When Ag6MgY5 (space group Immm) is calculated with r²SCAN (remark: metallic, and in good metals electrons carry most of the heat), the bulk over shear modulus is 2.68, the longitudinal sound speed is 3.89 km/s, the transverse sound speed is 1.94 km/s, the mean sound speed is 2.18 km/s, the Debye temperature is 228 K and the minimum lattice thermal conductivity is 0.53 W/(m K).
We ran HSE on CuRu2W (space group Fm-3m) and found that its density of states within about 0.2 eV of the Fermi level is 0.744 states/eV per atom and its mean Fermi velocity is 3.976 10⁵ m/s.
We ran r²SCAN+rVV10 on Y3Ca5Se8 (space group R-3m) and found that its plasma frequency is 3.86 eV, its rms Fermi velocity is 6.59 ×10⁵ m/s, its resistivity times mean free path is 23.0 ×10⁻¹⁶ Ω m², its lowest plasma frequency is 3.43 eV, its highest plasma frequency is 4.06 eV and its resistivity times mean free path along best axis is 21.6 ×10⁻¹⁶ Ω m².
We ran r²SCAN on YNi3Pt2 (space group P6/mmm) and found that its sizes of spin moments (with spin-orbit coupling, Ni) is 0.68 μB, its sizes of spin moments (with spin-orbit coupling, Pt) is 0.16 μB and its net spin moment (with spin-orbit coupling) is 2.06 μB per formula unit.
We ran r²SCAN on Zr5VAu2 (space group P-4m2) and found that its mean Bader basin volume (Zr) is 17.2 Å³, its mean Bader basin volume (V) is 16.7 Å³ and its mean Bader basin volume (Au) is 28.7 Å³.
When RuV2C (space group R-3m) is calculated with r²SCAN, the resistivity times mean free path along worst axis is 14.4 ×10⁻¹⁶ Ω m².
When Al3Fe (space group Cmcm) is calculated with r²SCAN, the nearest neighbours (Fe–Al) is 2.45 Å.
We ran r²SCAN on UNiRbS4 (space group P21/m) and found that its mean Bader charge (Rb) is 0.84 e, its mean Bader charge (Ni) is 0.62 e, its mean Bader charge (U) is 2.13 e and its mean Bader charge (S) is -0.90 e.
We ran r²SCAN on a self-trapped hole in wurtzstannite HgCu2GeS4 (remark: no self-trapped carrier was found) and found that its trapping energy is 0.00 eV.
We ran r²SCAN on CaLiGa3 (space group I-4m2) (-4.5% uniaxial strain along [100], other dimensions held) and found that its mean distance to the nearest neighbour is 2.627 Å, its shortest distance from Ga to its first shell of neighbours is 2.461 Å and its longest distance from Ga to its first shell of neighbours is 2.573 Å.
When orthorhombic Ge2ON2 (100) covered by orthorhombic HfTe5 (021) is calculated with r²SCAN+rVV10 (remark: this method failed a lab check: work of separation), the work of separation is 1.23 J/m².
Experimentally, WZnO4 (P2/c) has a refractive index of 2.19 (single crystal, at 633 nm). We ran HSE06+BSE on sanmartinite (WZnO4) and found that its refractive index at 589 nm with excitons is 2.352.
When Mg4GaGe3 (space group Pmm2) is calculated with r²SCAN, the electrons per atom (filled shells, Ge 4p) is 3.6 and the band centre from the Fermi level (filled shells, Ge 4p) is -3.49 eV.
When an Al-for-Zr substitution (Al_Zr) in ZrHfO4 (space group P-4m2) is calculated with DD-RSH-CAM, the transition level above valence band (+1/-1) is 2.09 eV and the transition level below conduction band (+1/-1) is 4.85 eV.
In experiments on BAs (F-43m), the density is 5.22 g/cm³. When cubic BAs is calculated with r²SCAN, the energy above hull is 19 meV/atom, the cohesive energy is 4.63 eV/atom and the density is 5.20 g/cm³.
When HfMgAs2 (space group R-3m) is calculated with r²SCAN, the unscreened plasma energy of free electrons is 2.42 eV, the least unscreened plasma energy over polarisations is 2.08 eV, the lowest plasmon is 0.60 eV, the width of clear window above plasmon is 0.44 eV, the plasmonic quality −ε1/ε2 at 633 nm is 0.20 and the sunlight absorbed by an opaque piece is 56 %.